At the DFT-r2SCAN level, Fe6Pd5Pt in Immm shows a DOS at the Fermi level of 0.61 per eV per atom. According to DFT-r2SCAN, LaRhSn(10$\bar{1}$0) in P$\bar{6}$2m (top layer La, then Rh) has a surface formation energy of 1.10 J/m2. At the DFT-r2SCAN level, RbUO$_{2}$(AsO$_{4}$) in C2/c shows a hull distance of 0.0 meV atom⁻¹, an E$_{coh}$ of 5.33 eV/atom, a volumetric mass density of 4.83 g/cm^3 and a heat of formation with spin-orbit effects included of -2.439 eV/atom. At the DFT-r2SCAN level, Ca$_{2}$Pd$_{3}$Zn in R$\bar{3}$m shows a 400–700 nm absorption cross section per volume of a sphere in water in the small-particle limit of 23 μm²/μm³ and a 700–1350 nm absorption cross section per volume of a sphere in water in the small-particle limit of 4.3 μm²/μm³.